Simulation summary

According to vdW-DF3-opt2, Fe2CoGa (F-43m) has a magnetic moment per formula unit of 5.06 μB.
According to r2SCAN, Y2Cr4Ga3C3 (C2/c) has a total magnetic moment per formula unit of 0.00 Bohr magnetons.
According to r2SCAN, ScPtSi (Pnma, orthorhombic) has a total magnetic moment of 0.00 μB per formula unit.
At the r²SCAN+rVV10 level, PbSnF4 (R-3m, rhombohedral) shows a total magnetic moment of 0.00 μB per formula unit.
According to r2SCAN, Rb2YInF6 (C2/c) has a magnetic moment of 0.00 μB/formula unit.
According to r2SCAN, CaMg2Pt (Cmcm, orthorhombic) has a total magnetic moment of 0.00 μB per formula unit.
According to LDA, Ag2ZnCoTeO6 (C2, monoclinic) (remark: another spin order may be lower) has a total magnetic moment of 3.02 μB per formula unit.
At the r²SCAN+rVV10 level, Sr2CdS3 (P-3m1) shows a total spin moment of 0.00 μB per formula unit.
According to PBEsol, FeRhBe2 (Fm-3m) (remark: the magnetic order is undecided) has a magnetic moment of 2.10 μB/formula unit.
At the revPBE+D3 level, γ′-Ni3Al (Pm-3m) shows a net magnetic moment of 0.73 μB/formula unit.
According to HSE06, PbMnCdF6 (P312) (remark: another spin order may be lower) has a total spin moment of 5.00 μB per formula unit.
At the PBEsol level, Ba2LaRuO6 (R-3, rhombohedral) (remark: not the ground state) shows a magnetic moment of 2.99 μB/formula unit.
At the N12 level, HfVSnS6 (Cm) (remark: another spin order may be lower) shows a total magnetic moment of 1.00 μB per formula unit.
According to PBE, FeCr2S4 (C2/m, monoclinic) has a net magnetic moment of 0.00 μB per formula unit.
According to r²SCAN0, Cs3YF6 (I4/mmm, tetragonal) has a net magnetic moment of 0.00 μB per formula unit.
At the r2SCAN level, LaIrAl4 (Pmma, orthorhombic) shows a total magnetic moment of 0.00 μB/formula unit.
At the PBEsol level, NiPd (C2/m, monoclinic) shows a net moment of 1.08 μB/formula unit.
According to r2SCAN, Ti4Cd3 (I4/mmm, tetragonal) has a magnetic moment of 0.00 μB/formula unit.
According to r2SCAN, Mn2Fe2BSb2 (I4/m, tetragonal) has a magnetic moment of 10.66 μB/formula unit.
At the r2SCAN level, CdC4O4 (I4/mcm) shows a net magnetic moment of 0.00 μB per formula unit.
According to r²SCAN+rVV10, TiVBi (I4/mmm, tetragonal) has a magnetic moment of 0.00 μB per formula unit.
According to r2SCAN, ScAlSi (I4_1md, tetragonal) has a magnetic moment per formula unit of 0.00 μB.
According to r2SCAN, BeNiCr2O5 (Pbam, orthorhombic) has a net magnetic moment of 1.00 μB per formula unit.
At the r²SCAN+U level, LiNiRuO4 (Imma) shows a net magnetic moment of 1.00 μB/formula unit.